First-principles data

tetragonal BaMoO4(001)/tetragonal BaO2(001) heterojunction; r2SCAN+rVV10 with HSE06 band edges; VBO (film relative to the substrate) -1.81 eV; CBO (film relative to the substrate) -0.142 eV